{"formula": "Rb₂PdI₂Br₄", "sg": "I4/mmm, #139", "xc": "r2SCAN+rVV10", "4p orbital population per Br atom (occupied states)": 5.5, "occupied Br 4p band centre relative to the VBM [eV]": -2.13}
{"formula": "PtAg4", "sg": "C2/m", "xc": "DFT-r2SCAN", "R(450 nm) [%]": 54, "R(550 nm) [%]": 63, "R(633 nm) [%]": 67, "R(650 nm) [%]": 67}
{"formula": "Ta₃ReRu", "sg": "P4/mmm, #123", "xc": "DFT-r2SCAN", "Re εr at 633 nm wavelength": 5.4, "ε2 at 633 nm": 31}
{"formula": "Y₂Pd₃PtAl₂", "sg": "P3m1, #156", "xc": "DFT-r2SCAN", "calculated band-gap energy [eV]": 0.0}
{"formula": "SrB₂S₄", "sg": "Cc, #9", "case": "bismuth atom occupying a sulfur lattice site (BiS) (site 2 of 4), 1 in 24", "xc": "DFT (LDA)", "remark": "doubtful: it includes the strain energy of another functional's geometry", "substitution energy [eV]": 4.0}
{"formula": "BaHBr(001) grown on CuGaS₂(110)", "xc": "r2SCAN+rVV10 with HSE06 band edges", "VBO (BaHBr relative to CuGaS₂) [eV]": -0.479, "CBO (BaHBr relative to CuGaS₂) [eV]": 1.42}
{"formula": "VPd₅P", "sg": "P4/mmm, #123", "xc": "DFT-r2SCAN", "nearest-neighbour bond length d(Pd–P) [Å]": 2.42, "nearest-neighbour bond length d(V–Pd) [Å]": 2.76}
{"formula": "Hf₂Si(001)/NaI(100)", "xc": "r2SCAN+rVV10", "remark": "this method failed a lab check: work of separation", "interfacial work of separation [J/m^2]": 0.706}